{"formula": "MgPd5Au6", "sg": "Cmmm", "xc": "r²SCAN", "absorption cross section per particle volume (C_abs/V) for a small sphere immersed in water, 400 to 700 nm [μm²/μm³]": 20, "absorption cross section per particle volume (C_abs/V) for a small sphere immersed in water, 700 to 1350 nm [μm²/μm³]": 5.3}
{"formula": "La3PSe2", "sg": "C2/m", "xc": "r²SCAN+rVV10", "absorption cross section per particle volume (C_abs/V) for a small sphere immersed in water, 400 to 700 nm [μm²/μm³]": 11, "absorption cross section per particle volume (C_abs/V) for a small sphere immersed in water, 700 to 1350 nm [μm²/μm³]": 29}
{"formula": "Y2ScSnC", "sg": "P4/mmm", "xc": "r²SCAN", "absorption cross section per particle volume (C_abs/V) for a small sphere immersed in water, 400 to 700 nm [μm²/μm³]": 13, "absorption cross section per particle volume (C_abs/V) for a small sphere immersed in water, 700 to 1350 nm [μm²/μm³]": 4.5}
{"formula": "Hf2TaN4", "sg": "Fd-3m", "xc": "r²SCAN", "absorption cross section per particle volume (C_abs/V) for a small sphere immersed in water, 400 to 700 nm [μm²/μm³]": 7.4, "absorption cross section per particle volume (C_abs/V) for a small sphere immersed in water, 700 to 1350 nm [μm²/μm³]": 25}
{"formula": "Ni3InSn5", "sg": "P6/mmm", "xc": "r²SCAN", "absorption cross section per particle volume (C_abs/V) for a small sphere immersed in water, 400 to 700 nm [μm²/μm³]": 14, "absorption cross section per particle volume (C_abs/V) for a small sphere immersed in water, 700 to 1350 nm [μm²/μm³]": 3.1}
{"formula": "Nb2W6Mo3", "sg": "C2/m", "xc": "r²SCAN", "absorption cross section per particle volume (C_abs/V) for a small sphere immersed in water, 400 to 700 nm [μm²/μm³]": 11, "absorption cross section per particle volume (C_abs/V) for a small sphere immersed in water, 700 to 1350 nm [μm²/μm³]": 3.9}
{"formula": "Ba2Pd4ZnIn3", "sg": "P-4m2", "xc": "r²SCAN", "absorption cross section per particle volume (C_abs/V) for a small sphere immersed in water, 400 to 700 nm [μm²/μm³]": 32, "absorption cross section per particle volume (C_abs/V) for a small sphere immersed in water, 700 to 1350 nm [μm²/μm³]": 5.1}
{"formula": "ScIr2Si2", "sg": "I4/mmm", "xc": "r²SCAN", "absorption cross section per particle volume (C_abs/V) for a small sphere immersed in water, 400 to 700 nm [μm²/μm³]": 17, "absorption cross section per particle volume (C_abs/V) for a small sphere immersed in water, 700 to 1350 nm [μm²/μm³]": 5.6}
{"formula": "LaY2Ni4Al2", "sg": "C2/m", "xc": "r²SCAN", "absorption cross section per particle volume (C_abs/V) for a small sphere immersed in water, 400 to 700 nm [μm²/μm³]": 19, "absorption cross section per particle volume (C_abs/V) for a small sphere immersed in water, 700 to 1350 nm [μm²/μm³]": 5.6}
{"formula": "AgMn7O12", "sg": "Im-3", "xc": "r²SCAN+U", "absorption cross section per particle volume (C_abs/V) for a small sphere immersed in water, 400 to 700 nm [μm²/μm³]": 11, "absorption cross section per particle volume (C_abs/V) for a small sphere immersed in water, 700 to 1350 nm [μm²/μm³]": 12}
{"formula": "BaMo6Te8", "sg": "R-3", "xc": "r²SCAN+rVV10", "absorption cross section per particle volume (C_abs/V) for a small sphere immersed in water, 400 to 700 nm [μm²/μm³]": 6.2, "absorption cross section per particle volume (C_abs/V) for a small sphere immersed in water, 700 to 1350 nm [μm²/μm³]": 2.8}
{"formula": "Ni4Zn5Ga", "sg": "C2/m", "xc": "r²SCAN", "absorption cross section per particle volume (C_abs/V) for a small sphere immersed in water, 400 to 700 nm [μm²/μm³]": 23, "absorption cross section per particle volume (C_abs/V) for a small sphere immersed in water, 700 to 1350 nm [μm²/μm³]": 4.8}